DFT results

ZrTi2B6 (#191)
functional: DFT (r2SCAN)
conventional cell volume: 82.44 Å³
number of atoms in the cell: 9

TlBiCl6 (P312)
functional: SevenNet-0+D3(BJ) (machine-learned potential)
conventional cell volume (Z = 1): 242.1 Å³

GaAl2B2As5 (#44)
functional: DFT (PBEsol)
conventional cell volume (Z = 2): 375.4 Å³

In7Sn (Fm-3m)
functional: DFT (r2SCAN)
conventional cell volume: 841.9 Å³
number of formula units Z: 4
volume per atom: 26.31 Å³